Calculations on europium diselenide [Immm, #71] with PET-OMat-S (machine-learned potential) yield a formation energy of -1.31 eV atom⁻¹.

Calculations on Zr2As [I4/mmm] with r2SCAN yield a width of the photon-energy range with hyperbolic dispersion of 0.00 eV and an average interband contribution to Im(ε) in the 800–2500 nm range of 37.

Calculations on HfRhGe [Pnma, #62] with r2SCAN yield a ρ × λ (worst axis) of 22.3 ×10⁻¹⁶ Ω m².

With r2SCAN, we obtain for Ta2Nb4C3P3 [C2/c] a bandgap calculated with spin–orbit coupling (SOC) of 0.00 eV.

With vdW-DF-cx, we obtain for Co2TiGa [Fm-3m, #225] a Co spin moment of 0.59 Bohr magnetons.

With HSE06, we obtain for the (110) dimagnesium carbide surface [Fm-3m, #225] (7.7 Å thick) a computed direct band gap of 0.912 eV.

Calculations on LaNiZn [C2/m, #12] with r2SCAN yield a reflectivity at 450 nm of 52 %, a reflectivity at 550 nm of 53 %, a reflectivity at 633 nm of 59 % and a reflectivity at 650 nm of 60 %.

With r2SCAN+rVV10 shifted to the HSE06 gap, we obtain for K2Dy2PaS6 [C2/m, #12] (remark: 4f levels left out) a computed offset of the absorption onset above the band gap of 0.04 eV, a direct optical absorption coefficient α at λ = 589 nm of 5.2 per μm and an ideal solar cell efficiency η (thickness L = 0.5 μm, direct absorption) of 19.2 %.